SnAsGe2 (space group Pmm2, no. 25)
functional: PET-OMat-S (machine-learned potential)
cell volume: 88.24 Å³
number of formula units Z: 1

NaClO2 (space group C2/c, no. 15)
functional: DFT-r2SCAN
volume of the conventional unit cell: 235.5 Å³
number of formula units Z: 4
volume per atom: 14.72 Å³

Mo2W2Pd7Pt (space group Pmm2, no. 25)
functional: DFT-r2SCAN
unit cell volume: 179.1 Å³
number of formula units Z: 1

Cu3SbS4 (space group Fmm2, no. 42)
functional: DFT-PBEsol
cell volume: 607.7 Å³
number of formula units Z: 4

SnMoO5 (space group P2_1/c, no. 14)
functional: r²SCAN+rVV10
cell volume (Z = 4): 328.4 Å³

Zr2RuRh (space group Fm-3m)
functional: DFT (LDA)
volume of the conventional unit cell (16 atoms): 266.2 Å³

Pt5Pd (space group Cmmm, no. 65)
functional: DFT-HSE06
unit cell volume (Z = 2): 180.7 Å³
volume per atom: 15.05 Å³

VSbO3 (space group P4mm)
functional: rev-vdW-DF2
remark: not the ground state
unit cell volume: 60.56 Å³
number of atoms in the cell: 5

NaInAsH (space group P6_3mc, no. 186)
functional: DFT-PBEsol
conventional cell volume (8 atoms): 167.4 Å³

Rb4Na2BiAs (space group C2/m, no. 12)
functional: MACE-MPA-0 (machine-learned potential)
volume of the unit cell (Z = 4): 1344 Å³

InGa2AlSb2As2 (space group Cm, no. 8)
functional: DFT-PBEsol
conventional cell volume: 431.1 Å³
number of formula units Z: 2
volume per atom: 26.94 Å³

tetragonal CsPb2Br5
functional: AM05
cell volume: 1145 Å³
number of atoms in the cell: 32

Ce2FeNiN (space group P4/mmm, no. 123)
functional: rMS-RPBEl
conventional cell volume (Z = 1): 85.73 Å³
volume per atom: 17.15 Å³

Hf2Au3In3 (space group P-4m2, no. 115)
functional: PET-MAD-S 1.6 (machine-learned potential)
unit cell volume: 157.1 Å³
number of formula units Z: 1

TiVSi2 (space group P2/m, no. 10)
functional: PET-OMAD-S (machine-learned potential)
cell volume V (Z = 1): 53.65 Å³

LiRuIn2 (space group Fm-3m)
functional: SevenNet-0 (machine-learned potential)
unit cell volume (16 atoms): 279.7 Å³

Al3GaTiO8 (space group Cm, no. 8)
functional: DFT-r2SCAN
unit-cell volume: 272.0 Å³
number of formula units Z: 2

PtPd3 (space group R-3m, no. 166)
functional: SevenNet-l3i5 (machine-learned potential)
unit cell volume (hexagonal axes): 186.3 Å³
number of formula units Z: 3

Sc8CO3N3 (space group R-3m, no. 166)
functional: DFT-r2SCAN
unit-cell volume (hexagonal axes, 45 atoms): 549.9 Å³

Mg2NiPd (space group Fm-3m)
functional: vdW-DF2
unit cell volume (Z = 4): 258.1 Å³

BaSrMoWO8 (space group I-4, no. 82)
functional: DFT-PBEsol
volume of the unit cell (24 atoms): 370.8 Å³

La2TaVN5 (space group P2_1, no. 4)
functional: DFT-r2SCAN
unit cell volume (72 atoms): 995.8 Å³

HfVSi2Ge2 (space group F222)
functional: SevenNet-0 (machine-learned potential)
unit cell volume (Z = 4): 369.3 Å³

CaCd2Ge2 (space group I4/mmm)
functional: DFT-r2SCAN
volume of the unit cell: 228.8 Å³
number of atoms in the cell: 10
volume per atom: 22.88 Å³